Within r2SCAN, Ba2Nb2TeO10 (space group Pbca) is found to have an elastic constant (C44) of 33.1 GPa, an elastic constant (C55) of 67.2 GPa and an elastic constant (C66) of 41.1 GPa. Within r2SCAN, VIr4Ga3 (space group I4/mmm) is found to have an elastic constant (C11) of 355 GPa, an elastic constant (C12) of 222 GPa, an elastic constant (C13) of 196 GPa, an elastic constant (C33) of 345 GPa, an elastic constant (C44) of 82.2 GPa and an elastic constant (C66) of 174 GPa. monoclinic USb2O6 (space group #12) was studied in r²SCAN+rVV10, where its elastic constant (C46) equals 6.9 GPa. tetragonal Sc2As (space group #129) was studied in r2SCAN, where its elastic constant (C11) equals 154 GPa, its elastic constant (C12) equals 55.0 GPa, its elastic constant (C13) equals 44.8 GPa, its elastic constant (C33) equals 213 GPa, its elastic constant (C44) equals 61.7 GPa and its elastic constant (C66) equals 66.4 GPa. RbAu(SeO4)2 (space group C2/m) was studied in r2SCAN, where its elastic constant (C44) equals 10.4 GPa, its elastic constant (C55) equals 11.2 GPa, its elastic constant (C66) equals 14.8 GPa, its elastic constant (C15) equals 2.9 GPa, its elastic constant (C25) equals 7.0 GPa and its elastic constant (C35) equals 4.0 GPa. monoclinic Ti6C3O2 (space group #12) was studied in r2SCAN, where its elastic constant (C46) equals -2.8 GPa. Within r²SCAN+rVV10, Ba2SnSe2S2 (space group P21/m) is found to have an elastic constant (C11) of 56.5 GPa, an elastic constant (C12) of 17.3 GPa, an elastic constant (C13) of 25.2 GPa, an elastic constant (C22) of 59.2 GPa, an elastic constant (C23) of 15.5 GPa and an elastic constant (C33) of 63.2 GPa. Within r2SCAN, tetragonal Au2NbMg (space group #123) is found to have an elastic constant (C11) of 171 GPa, an elastic constant (C12) of 102 GPa, an elastic constant (C13) of 118 GPa, an elastic constant (C33) of 160 GPa, an elastic constant (C44) of 84.4 GPa and an elastic constant (C66) of 48.9 GPa.